formula & space group & method & result \\
\hline
C$_{10}$H$_{16}$F$_6$N$_{10}$O$_2$Si & P$\bar{1}$ & r²SCAN+rVV10 shifted to the HSE06 gap & real part of the refractive index at 589 nm with the electric field 32° off the b axis 1.45; principal refractive index at 589 nm (41° from a) 1.81; n(589 nm) at 54° from c 1.94 \\
RbK3Mo2O8 & P-3m1 & r²SCAN shifted to the HSE06 gap & real part of the refractive index at 589 nm with the electric field perpendicular to c 1.74; RI at 589 nm (along c) 1.77 \\
Zn$_2$NCl & Pna2$_1$ & r²SCAN shifted to the HSE06 gap & n$_a$(589 nm) 2.05; refractive index at 589 nm for light polarized along b 2.09; RI at 589 nm (along c) 2.09 \\
C$_8$H$_{13}$ClN$_4$O$_3$ & C2 & r²SCAN+rVV10 shifted to the HSE06 gap & refractive index at 589 nm for light polarized along b 1.54; principal refractive index at 589 nm (29° from a) 1.74; n(589 nm) at 47° from c 1.76 \\
CsLaCdSe$_3$ & Cmcm & r²SCAN+rVV10 shifted to the HSE06 gap & n$_a$(589 nm) 2.46; refractive index at 589 nm for light polarized along b 2.33; RI at 589 nm (along c) 2.47 \\
thorium nitride fluoride & R$\bar{3}$m & r²SCAN shifted to the HSE06 gap & real part of the refractive index at 589 nm with the electric field perpendicular to c 2.32; RI at 589 nm (along c) 2.22 \\
Li$_2$MnIrO$_6$ & C2 & r²SCAN+U shifted to the HSE06 gap & refractive index at 589 nm nearly normal to the ab plane 2.89; refractive index at 589 nm for light polarized along b 2.87; principal refractive index at 589 nm (3° from a) 3.10 \\
Ba7Nb(BO3)6 & R-3 & r²SCAN shifted to the HSE06 gap & real part of the refractive index at 589 nm with the electric field perpendicular to c 1.78; RI at 589 nm (along c) 1.79 \\
Sr$_9$Cu$_2$Zn$_4$O$_{14}$ & C2/m & r²SCAN shifted to the HSE06 gap & n(589 nm) at 43° from c 1.92; principal refractive index at 589 nm (34° from a) 1.93; refractive index at 589 nm for light polarized along b 1.97 \\
LiMnGaF$_6$ & P$\bar{3}$1c & r²SCAN+U shifted to the HSE06 gap & real part of the refractive index at 589 nm with the electric field perpendicular to c 1.48; RI at 589 nm (along c) 1.47 \\
C$_{28}$H$_{32}$N$_2$O$_4$S$_4$ & P$\bar{1}$ & r²SCAN+rVV10 shifted to the HSE06 gap & n(589 nm) at 42° from c 1.73; principal refractive index at 589 nm (31° from a) 1.79; real part of the refractive index at 589 nm with the electric field 22° off the b axis 1.89 \\
SrSnWO$_6$ & P$\bar{3}$1c & r²SCAN shifted to the HSE06 gap & real part of the refractive index at 589 nm with the electric field perpendicular to c 2.08; RI at 589 nm (along c) 1.96 \\
Tl$_3$YPu$_2$Se$_6$ & C2/m & r²SCAN+rVV10 shifted to the HSE06 gap & refractive index at 589 nm nearly normal to the ab plane 2.83; refractive index at 589 nm for light polarized along b 3.00; principal refractive index at 589 nm (9° from a) 3.02 \\
(HCl)2(SeCl4) & C2/c & r²SCAN+rVV10 shifted to the HSE06 gap & refractive index at 589 nm for light polarized along b 2.06; principal refractive index at 589 nm (12° from a) 2.06; n(589 nm) at 25° from c 2.28 \\
Rb$_3$CeNb$_2$O$_8$ & P$\bar{3}$m1 & r²SCAN+U shifted to the HSE06 gap & real part of the refractive index at 589 nm with the electric field perpendicular to c 1.76; RI at 589 nm (along c) 1.81 \\